Crystal; Space group; Case; Method; Result
rhombohedral Co1 Cu2 Sn1; R3m, No. 160; at 2.5 GPa; EV93; "mean density of states in a window of roughly ±0.2 eV centred on EF 0.822 states/eV per atom; spin polarisation near the Fermi level -61.19 %; largest atomic spin magnetic moment 1.465 Bohr magnetons"
Mg4CuGa; I422; +2.4% biaxial strain in the (110) plane; WC; mean density of states in a window of roughly ±0.2 eV centred on EF 0.352 states/eV per atom